* ordered Mg0.75Hg0.25Se (space group Pmn21, no. 31), positive charge carriers (holes): HSE06 + spin-orbit coupling Seebeck coefficient at 300 K and a carrier concentration of 1e+18 cm⁻³ 563 μV/K, Seebeck coefficient at 300 K and a carrier concentration of 1e+19 cm⁻³ 368 μV/K, Seebeck coefficient at 300 K and a carrier concentration of 1e+20 cm⁻³ 187 μV/K, Seebeck coefficient at 300 K and a carrier concentration of 1e+21 cm⁻³ 54 μV/K
* RbNaO (space group P4/nmm), holes: HSE06 + spin-orbit coupling Seebeck coefficient at 300 K and a carrier concentration of 1e+18 cm⁻³ 709 μV/K, Seebeck coefficient at 300 K and a carrier concentration of 1e+19 cm⁻³ 511 μV/K, Seebeck coefficient at 300 K and a carrier concentration of 1e+20 cm⁻³ 321 μV/K, Seebeck coefficient at 300 K and a carrier concentration of 1e+21 cm⁻³ 163 μV/K